{"compound": "alpha-silicon nitride", "space_group": "P31c", "system": "Y_Si center, 6c lattice site at (0.08, 0.51, 0) in reduced coordinates", "method": "DD-RSH-CAM", "acceptor level (0/-1) above Ev [eV]": 2.13, "acceptor level (0/-1) below Ec [eV]": 5.16}
{"compound": "La3ZnGaSe7", "space_group": "P63", "system": "Ga on Zn's site", "method": "hybrid DFT (HSE06)", "donor level (+1/0) above Ev [eV]": 1.18, "donor level (+1/0) below Ec [eV]": 1.28, "acceptor level (0/-1) above Ev [eV]": 1.39, "acceptor level (0/-1) below Ec [eV]": 1.06}
{"compound": "Cu3NbSe2S2", "space_group": "Cmm2", "system": "F_Se center", "method": "hybrid DFT (HSE06)", "donor level (+1/0) above Ev [eV]": 1.43, "donor level (+1/0) below Ec [eV]": 0.89}
{"compound": "Ba2Ge2Te5", "space_group": "Pna21", "system": "F_Te center, Wyckoff site 4a, x = 0.08, y = 0.7, z = 0.55", "method": "r²SCAN+rVV10 with HSE06 band edges", "transition level (+1/-1) above Ev [eV]": 0.76, "transition level (+1/-1) below Ec [eV]": 0.59}
{"compound": "LiAgBi2S4", "space_group": "P2/m", "system": "Va_Bi center, reduced coordinates (0.5, 0.5, 0), position 1e", "method": "r²SCAN with HSE06 band edges", "acceptor level (0/-1) above Ev [eV]": 0.00, "acceptor level (0/-1) below Ec [eV]": 1.19, "double acceptor level (-1/-2) above Ev [eV]": 0.00, "double acceptor level (-1/-2) below Ec [eV]": 1.18, "triple acceptor level (-2/-3) above Ev [eV]": 0.01, "triple acceptor level (-2/-3) below Ec [eV]": 1.18}
{"compound": "BaLa2PtO5", "space_group": "P4/mbm", "system": "O vacancy, site 2b at 0 0 0.5", "method": "r²SCAN with HSE06 band edges", "remark": "further charges may be stable", "transition level (+2/0) above Ev [eV]": 1.57, "transition level (+2/0) below Ec [eV]": 2.10}
{"compound": "ZnSeO3", "space_group": "Pnma", "system": "N on O's site, site 8d at 0.19 0.08 0.37", "method": "r²SCAN with HSE06 band edges", "acceptor level (0/-1) above Ev [eV]": 1.72, "acceptor level (0/-1) below Ec [eV]": 3.46}
{"compound": "monoclinic zirconium dioxide", "space_group": "P21/c", "system": "(C_O–C_O) defect complex", "method": "hybrid DFT (HSE06)", "remark": "a level of C_O–C_O may be missing", "transition level (0/-2) above Ev [eV]": 4.08, "transition level (0/-2) below Ec [eV]": 1.12, "transition level (-2/-4) above Ev [eV]": 4.57, "transition level (-2/-4) below Ec [eV]": 0.63}
{"compound": "ordered GaAs0.25P0.75", "space_group": "P-43m", "system": "H_i center", "method": "DD-RSH-CAM", "transition level (+1/-1) above Ev [eV]": 1.20, "transition level (+1/-1) below Ec [eV]": 0.76}
{"compound": "HgZnS2", "space_group": "Pmn21", "system": "Al on Zn's site", "method": "hybrid DFT (HSE06)", "donor level (+1/0) above Ev [eV]": 1.48, "donor level (+1/0) below Ec [eV]": 0.01}
{"compound": "15R-zinc sulphide", "space_group": "R3m", "system": "Li_Zn center, Wyckoff site 3a, x = 0, y = 0, z = 0", "method": "r²SCAN with HSE06 band edges", "remark": "further charges may be stable", "acceptor level (0/-1) above Ev [eV]": 0.42, "acceptor level (0/-1) below Ec [eV]": 3.00, "measured": "ZnS (phase not stated): defect level above the valence band 150 meV (for Li, acceptor)"}
{"compound": "double perovskite Ba2TmNbO6", "system": "Ba_Tm center", "method": "r²SCAN with HSE06 band edges", "remark": "further charges may be stable; 4f levels left out", "transition level (+1/-1) above Ev [eV]": 1.24, "transition level (+1/-1) below Ec [eV]": 3.26}